r2SCAN predicts that CdCs2GeO4 in I-4 has a shear modulus (Hill average) of 18.21 GPa, a Young's modulus (Hill average) of 49.16 GPa, an elastic constant C11 of 107.9 GPa, an elastic constant C12 of 32.52 GPa and an elastic constant C13 of 46.51 GPa.

HSE06 gives PdBaO3 in P63cm a magnetic moment of 0.00 μB per atom.

r2SCAN+U+rVV10 predicts that CuZnO3H3Cl in P21/m has a mean Bader basin volume (Cu) of 9.6 Å³, a mean Bader basin volume (Zn) of 9.4 Å³, a mean Bader basin volume (O) of 13.8 Å³, a mean Bader basin volume (H) of 2.7 Å³ and a mean Bader basin volume (Cl) of 28.9 Å³.

r2SCAN predicts that Ag5PO4F2 in Amm2 (remark: elastically unstable) has an elastic constant (C11) of 135 GPa, an elastic constant (C12) of 61.8 GPa, an elastic constant (C13) of 74.4 GPa, an elastic constant (C22) of 76.8 GPa, an elastic constant (C23) of 58.8 GPa and an elastic constant (C33) of 98.2 GPa.

r2SCAN+U predicts that TaCoSr2O6 in Fm-3m has a mean phonon frequency (Sr) of 135 cm-1, a mean phonon frequency (Co) of 338 cm-1, a mean phonon frequency (Ta) of 192 cm-1 and a mean phonon frequency (O) of 440 cm-1.

r2SCAN predicts that the 197Au Mössbauer parameters of AuNi6La12 in Im-3 has a quadrupole splitting (Au) of 0.00 mm/s.

PBEsol predicts that Zn2Au2Pd in R-3m (external pressure of 3 GPa) has a lowest optical phonon at the zone centre (negative if imaginary) of 100.8 cm⁻¹.

r2SCAN+rVV10 predicts that ZnPtSr2 in R3m has a bulk modulus of 29 GPa.

r2SCAN+U gives VInZnF6 in C2 a site moments (V) of 1.54 μB.

r2SCAN with HSE06 band edges predicts that the β-Ga2O3(010)/YB2 interface (remark: this method failed its lab check) has an electron barrier of -0.05 eV and a hole barrier of 4.23 eV.

r2SCAN+rVV10 predicts that AuSr2Te in Cmcm has a shear modulus of 18.4 GPa, a Young's modulus of 47.2 GPa, a Poisson ratio of 0.28, a density of 6.22 g/cm³, a hydrostatic bulk modulus of 35.8 GPa and a universal anisotropy index of 0.96.

PBEsol+D3(BJ) predicts that a (100)-oriented In2AgNaTe4 surface in I-42m (slab thickness = 6.4 Å) has a surface ionization energy of 4.70 eV.